DFT results

TaAlC$_{2}$ [P4/mmm, tetragonal] (in the unit cell of HfAlC$_{2}$) was studied in DFT (PBEsol), where its mean nearest-neighbour (NN) spacing equals 2.218 Å and its mean distance between the tantalum site and the 6 closest atoms equals 2.240 Å.
Within GW (G0W0@r²SCAN), CrMoF$_{6}$ [R$\bar{3}$, rhombohedral] is found to have a calculated energy band gap of 4.5 eV.
Within r²SCAN+rVV10 with HSE06 band edges, the rhombohedral Ga$_{3}$PO$_{7}$ (11$\bar{2}$0)/hexagonal BeO (11$\bar{2}$0) heterojunction is found to have a ΔE$_{v}$ (film relative to the substrate) of -0.16 eV and a ΔE$_{c}$ (film relative to the substrate) of -4.29 eV.
Hf2Zr2Os2PdPtSb4 [C2] was studied in DFT (r2SCAN), where its mean atomic volume equals 21 Å³ per atom.
hexagonal GaTe [P63/mmc] (+1.8% shear strain between [11-20] and [1-100]) was studied in r²SCAN+D3(BJ), where its lowest optical phonon frequency at Γ (imaginary shown as negative) equals 15.92 1/cm.
Zr2NiPd3Al2 [P3m1] was studied in DFT (r2SCAN), where its lightness in the CIE L*a*b* color space equals 73, its color coordinate a* equals -3, its b* equals -5 and its CIELAB chroma C* equals 6.
Sc$_{2}$AuZn [Pmmn, orthorhombic] was studied in DFT (r2SCAN), where its reflectivity (450 nm) equals 42 %, its reflectivity (550 nm) equals 41 %, its reflectivity (633 nm) equals 45 % and its reflectivity (650 nm) equals 46 %.
BaAuGa$_{3}$ [Cmcm, orthorhombic] was studied in DFT (r2SCAN), where its D(E$_{F}$) equals 0.35 per eV per atom.
Within DFT (r2SCAN), Ca$_{4}$AuAl [P2$_{1}$/m, monoclinic] is found to have an imaginary part of the interband dielectric function at 3 eV of 3.8 and an imaginary part of the interband dielectric function at 5 eV of 4.0.
Within r²SCAN+rVV10, AgS$_{2}$O$_{6}$Cl$_{2}$ [P$\bar{1}$, triclinic] is found to have a hole density-of-states effective mass of 5.8 m_e, a N$_{v}$ at 300 K of 3.5e+20 per cm³ and a spacing between the uppermost valence band and the next one of like spin of 0.01 eV.
bismuth phosphate [Cmcm, orthorhombic] was studied in DFT (r2SCAN), where its lowest optical phonon frequency at Γ (imaginary shown as negative) equals -39.49 1/cm, its one-third of the trace of the high-frequency dielectric tensor equals 3.931 and its directionally averaged long-wavelength refractive index equals 1.983.
In$_{2}$GeTe$_{4}$ [I$\bar{4}$2m, tetragonal] was studied in r²SCAN+rVV10, where its ratio of absorption cross-section to particle volume for a small sphere suspended in water at wavelengths of 400 to 700 nm equals 8.0 μm²/μm³ and its ratio of absorption cross-section to particle volume for a small sphere suspended in water at wavelengths of 700 to 1350 nm equals 2.3 μm²/μm³.
A Cl-for-O substitution (ClO) in orthorhombic perovskite scandium aluminate (Wyckoff 4c, x = 0.46, y = 0.25, z = 0.62, in the chemical potential limit that most favors the defect) was studied in r²SCAN with HSE06 band edges (remark: further charges may be stable), where its formation energy with the Fermi level at midgap equals 2.50 eV.
BaCu$_{2}$GeS$_{4}$ [P3$_{1}$21, trigonal] was studied in r²SCAN+SOC, where its intrinsic a-axis conductivity per unit relaxation time (σ$_{a}$/τ) at T = 900 K equals 0.00086 ×10¹⁸ per Ω m s and its relaxation-time-normalized electrical conductivity of the undoped crystal parallel to the c axis at 900 K equals 0.00071 ×10¹⁸ per Ω m s.
Pt (001)/thortveitite-structured Y$_{2}$Si$_{2}$O$_{7}$ (110) was studied in r²SCAN+rVV10, where its film–substrate separation equals 2.06 Å.
NbFe$_{6}$Al$_{6}$ [Immm, orthorhombic] was studied in DFT (r2SCAN), where its Nb atomic magnetic moment μ(Nb) equals 0.16 Bohr magnetons.